Simulation summary

We ran r2SCAN meta-GGA on FeCo$_6$Ga$_5$ (Cmmm, no. 65) and found that its cell volume (24 atoms) is 279.4 Å³ and its volume per atom is 11.64 Å³.
We ran optB86b-vdW on SrCu2 (P6/mmm) and found that its volume of the unit cell (Z = 1) is 65.34 Å³ and its volume per atom is 21.78 Å³.
We ran MACE-MPA-0 (machine-learned potential) on PbSb2O6 (P-31m) and found that its cell volume (Z = 1) is 137.6 Å³ and its volume per atom is 15.29 Å³.
When AlBPSb (P3m1) is calculated with DFT (PBEsol), the unit cell volume is 77.08 Å³ and the number of formula units Z is 1.
We ran B1WC on alpha-Li$_6$UO$_6$ and found that its unit cell volume (hexagonal axes, 39 atoms) is 440.8 Å³.
When Er$_2$CdS$_4$ (Fd$\bar{3}$m, no. 227) is calculated with revPBE+D3, the unit cell volume is 1354 Å³ and the number of atoms in the cell is 56.
We ran r²SCAN+D3(BJ) on HfWO5 (I4mm) and found that its unit cell volume is 267.6 Å³ and its number of formula units Z is 2.
When TlCrTe2 (P4/mmm) is calculated with DFT (PBEsol), the conventional cell volume (4 atoms) is 102.4 Å³.
When Mg(AsF$_6$)$_2$ (P$\bar{1}$, no. 2) is calculated with r²SCAN+rVV10, the conventional cell volume (15 atoms) is 175.7 Å³.
When BaSrSn$_2$Se$_6$ (Imm2, no. 44) is calculated with PET-MAD-S 1.6 (machine-learned potential), the conventional cell volume is 579.8 Å³, the number of formula units Z is 2 and the volume per atom is 28.99 Å³.
When Ag$_3$Cu$_3$V$_2$Te$_8$ (R3m, no. 160) is calculated with r2SCAN meta-GGA, the cell volume V (hexagonal axes, Z = 3) is 1387 Å³.
We ran r2SCAN meta-GGA on Mg8Rh2Au (C2/m) and found that its unit cell volume (Z = 2) is 396.4 Å³.
We ran revTPSS on hexagonal diamond Sn and found that its unit cell volume (4 atoms) is 140.9 Å³ and its volume per atom is 35.23 Å³.
We ran r2SCAN meta-GGA on Ba$_4$Sr$_2$Au (C2/m, no. 12) and found that its cell volume V is 792.1 Å³, its number of atoms in the cell is 14 and its volume per atom is 56.58 Å³.
We ran PET-OMat-S (machine-learned potential) on HfMnAuRh (F$\bar{4}$3m, no. 216) and found that its unit cell volume is 272.4 Å³, its number of atoms in the cell is 16 and its volume per atom is 17.02 Å³.
We ran r2SCAN meta-GGA on ZrMoFe (Amm2) and found that its cell volume V (Z = 8) is 398.6 Å³.
We ran r2SCAN meta-GGA on BeAl$_2$SiAs$_4$ (I$\bar{4}$2m, no. 121) and found that its volume of the conventional unit cell is 335.0 Å³ and its number of formula units Z is 2.
When Sc$_3$AlN$_4$ (R$\bar{3}$m, no. 166) is calculated with TPSS, the cell volume V (hexagonal axes) is 257.2 Å³ and the number of formula units Z is 3.
When KO$_4$Cl (I$\bar{4}$2m, no. 121) is calculated with MACE-MPA-0 (machine-learned potential), the unit cell volume is 220.7 Å³ and the number of atoms in the cell is 12.
When Sc$_4$Sb$_2$PS (Cmmm, no. 65) is calculated with PET-MAD-S 1.6 (machine-learned potential), the unit cell volume is 354.5 Å³ and the number of formula units Z is 2.
We ran r2SCAN meta-GGA on NbMo$_4$Cr (P4/mmm, no. 123) and found that its cell volume V (6 atoms) is 92.58 Å³.
When PbGe$_7$ (I$\bar{4}$2m, no. 121) is calculated with PET-OMAD-S (machine-learned potential), the cell volume V (16 atoms) is 396.7 Å³.
We ran DFT (PBEsol) on V$_2$PdAuNi$_8$ (P$\bar{4}$m2, no. 115) and found that its volume of the conventional unit cell is 139.5 Å³ and its number of formula units Z is 1.
When (SO2)(SF3)(SO3F) (P1) is calculated with r²SCAN+D4, the volume of the unit cell is 180.4 Å³ and the number of atoms in the cell is 12.